LaRhIrAl5 (space group Imm2) by r2SCAN meta-GGA (remark: metallic, and in good metals electrons carry most of the heat) → K/G 2.05, longitudinal elastic wave velocity (v<sub>l</sub>) 5.03 km/s, transverse sound velocity 2.74 km/s, average speed of sound 3.05 km/s, T<sub>D</sub> 344 K, minimum lattice thermal conductivity 0.84 W m⁻¹ K⁻¹
trigonal Ga<sub>2</sub>CuAc<sub>3</sub>O<sub>9</sub> (space group P-3m1, no. 164) by r2SCAN shifted to the HSE06 gap → calculated offset of the absorption onset above the band gap 0.40 eV, absorption threshold for vertical transitions at α = 10 μm⁻¹ 2.48 eV, direct optical absorption coefficient α at λ = 589 nm 0.00 per μm, ideal solar cell efficiency for a 0.5 μm thick absorber with direct absorption only 12.3 %
(30-2) monoclinic PbTl<sub>2</sub>GeS<sub>4</sub> surface (space group P2<sub>1</sub>/c, no. 14), terminated by TlPbGeS<sub>3</sub> over TlS, from the bulk band edges by r2SCAN+rVV10 → VBM depth below vacuum 5.59 eV
cubic Gd<sub>2</sub>O<sub>3</sub> by r2SCAN+U, at the ground state's structure → predicted Ce³⁺ 5d level position below the host CBM 0.36 eV